First-principles data

NaCsP$_3$ (Fmmm)
functional: r2SCAN+rVV10
effective electron mass in the a direction: 0.22 m0
m$_e$* along b: 0.77 m0
conduction-band effective mass along c: 1.7 m0

NH$_4$WCl$_6$ (C2/c)
functional: r2SCAN+U+rVV10
remark: has imaginary modes
wavenumber of the most imaginary phonon mode: -189 cm-1
phonon cut-off frequency ν$_{max}$: 3460 cm-1
highest long-wavelength LO phonon frequency ω$_{LO}$: 3460 cm-1